Calculated properties

compound, space group, functional, result
CuCe3SiS7, P6_3, DFT (r2SCAN), d ln M/d ln V 0.11; inverse volume compressibility 66.4 GPa
AuMnF6, C2/c, r2SCAN+U, d ln M/d ln V 0.01